Within PBEsol, YSc2InN4 [Cmmm] (+0.5% biaxial strain in the (001) plane) is found to have a cell volume per atom of 12.4 Å³/atom.
Within PET-OMat-S (machine-learned potential), Mn6Fe2Co3Ge [Amm2] is found to have a cell volume per atom of 12.0 Å³/atom.
Within r²SCAN, Mg$_{2}$Ag$_{3}$In [Cmmm, No. 65] is found to have a spectral width of the indefinite-permittivity range of 0.00 eV and an interband ε$_{2}$ averaged over 800–2500 nm of 22.
MgScCrS$_{4}$ [Imma, No. 74] was studied in PBEsol, where its largest atomic spin magnetic moment equals 2.757 μB.
Ti5SiSb3 [P63/mcm] was studied in r²SCAN, where its mean atoms-in-molecules (AIM) charge on Ti equals 1.11 e, its mean atoms-in-molecules (AIM) charge on Si equals -1.25 e and its mean atoms-in-molecules (AIM) charge on Sb equals -1.44 e.
Electrons in antifluorite Na2S [Fm-3m] was studied in HSE06 + SOC, where its absolute Seebeck coefficient S(T = 900 K) at doping level N = 1e+18 cm⁻³ equals -486 uV/K, its absolute Seebeck coefficient S(T = 900 K) at doping level N = 1e+19 cm⁻³ equals -291 uV/K and its absolute Seebeck coefficient S(T = 900 K) at doping level N = 1e+20 cm⁻³ equals -120 uV/K.
Within PBEsol, the (100) surface of MnNbO4 [I-4m2] (5.8 Å film) is found to have an E$_{vac}$ − E$_{F}$ of 5.80 eV.
Within r2SCAN+rVV10 with HSE06 band edges, Ia-3 Tm2O3(110) on Fd-3m Si(110) (remark: 4f levels left out) is found to have a ΔE$_{v}$ (Tm$_{2}$O$_{3}$ relative to Si) of -3.84 eV and a ΔE$_{c}$ (Tm$_{2}$O$_{3}$ relative to Si) of 0.690 eV.
Within r²SCAN, the (011) surface of Zr3AuS [Cmcm] is found to have an E$_{surf}$ of 1.56 J/m^2.
CsAgSnBr$_{6}$ [P312, No. 149] was studied in r2SCAN+rVV10, where its hole effective mass in the ab plane equals 7.5 m_0 and its c-axis hole effective mass equals 35 m_0.
Within PET-OMAD-S (machine-learned potential), Si$_{2}$GeSn [P3m1, No. 156] is found to have a lowest optical-branch frequency at the BZ center (negative for an imaginary mode) of 30.41 1/cm.
TiRhCu2 [P4/mmm] was studied in PBEsol, where its C$_{13}$ equals 163.9 GPa, its C$_{33}$ equals 231.9 GPa, its C$_{44}$ equals 102.3 GPa, its orientationally averaged unscreened plasma frequency equals 3.580 eV, its Drude ħω_p (ab-plane component) equals 3.866 eV and its unscreened plasma frequency along c equals 2.926 eV.
Within r2SCAN+U, Ba$_{2}$CeSbO$_{6}$ [C2/m, No. 12] (300 K) is found to have a lattice contribution to the thermal conductivity along a within one grain of size 100 nm of 1.5 W m-1 K-1, a lattice contribution to the thermal conductivity along b within one grain of size 100 nm of 1.6 W m-1 K-1 and a lattice thermal conductivity along the c axis within a single 100 nm grain of 1.7 W m-1 K-1.
Sm3CuSiS7 [P63] was studied in HSE06 (remark: 4f levels left out), where its calculated band gap equals 2.55 eV.
Within r²SCAN, SrIn2As2 [P63/mmc] is found to have an elastic shear modulus of 33 GPa and a Young modulus of 81 GPa.
Within HSE06, the (101) surface of alpha-AgSbS2 [C2/c] (ending in half a plane of Ag over S, from the bulk band edges) is found to have a surface IP of 5.47 eV.